Li3Ba2NbN4 (C2/c) by DFT (r2SCAN) → total spin moment 0.00 μB/formula unit
LiPd3 (Cmmm) by DFT (PBEsol) → total spin moment 0.00 μB/formula unit
Cs4KAgAs2 (P63/mmc) by r2SCAN+rVV10 → total spin moment 0.00 μB/formula unit
V4CuTe8 (F-43m) by mBEEF → total spin moment 6.97 μB/formula unit
Zr5SiSb3 (P63/mcm) by r2SCAN+rVV10 → total spin moment 0.00 μB/formula unit
Sr2Au3As (Imm2) by DFT (r2SCAN) → total spin moment 0.00 μB/formula unit
NaLiGa2Te4 (I-4) by r2SCAN+rVV10 → total spin moment 0.00 μB/formula unit
LiMg2Sn (Fm-3m) by DFT (r2SCAN) → total spin moment 0.00 μB/formula unit
Cu2Si2S3O3 (Pmm2) by DFT (LDA) → total spin moment 0.00 μB/formula unit
Fe3Pt4Ni2 (C2/m) by DFT (r2SCAN) → total spin moment 12.61 μB/formula unit
Zr3Te (I-4) by DFT (r2SCAN) → total spin moment 0.00 μB/formula unit
ScZnAl (Cmcm) by DFT (r2SCAN) → total spin moment 0.00 μB/formula unit
Mn2Co3Pt2Ni (I-4m2) by DFT (r2SCAN) (remark: another spin order may be lower) → total spin moment 14.38 μB/formula unit
W3AlSi (P4/nmm) by DFT (r2SCAN) → total spin moment 0.00 μB/formula unit
NiPt (R-3m) by DFT (LDA) → total spin moment 0.85 μB/formula unit
Cs2CrI2Cl4 (I4/mmm) by r2SCAN+U → total spin moment 2.07 μB/formula unit
Na6CaPdSc2O8 (P-1) by r2SCAN+rVV10 → total spin moment 0.00 μB/formula unit
NbTiO4 (P4/mmm) by LAK (remark: another spin order may be lower) → total spin moment 1.00 μB/formula unit
Ti4Sb7Se17 (P3) by r2SCAN+D4 (remark: the magnetic order is undecided) → total spin moment 2.23 μB/formula unit
ZrGeO4 (I41/a) by PBE0 → total spin moment 0.00 μB/formula unit
Cs2CuTaS4 (Fddd) by HSEsol → total spin moment 0.00 μB/formula unit
CdSbAsO6 (P312) by hybrid DFT (HSE06) → total spin moment 0.00 μB/formula unit
Rb4Sr2ZrNbO7N (P1) by r2SCAN+rVV10 → total spin moment 0.00 μB/formula unit
Sr2AlSbO6 (I4/m) by DFT (r2SCAN) → total spin moment 0.00 μB/formula unit